| Formula | Space group | Method | Total magnetic moment [μB/formula unit] |
|---|---|---|---|
| Pt6FeMn | P4/mmm, no. 123 | r²SCAN | 9.34 |